First-principles data

AlScRb2F4Cl4 in I4/mmm, #139
functional: PBEsol
conventional cell volume (Z = 2): 498.2 Å³